Computed values

1. CdHgSeTe [Cm]: MACE-MPA-0+D3(BJ) (machine-learned potential) volume of the unit cell (16 atoms) 519.7 Å³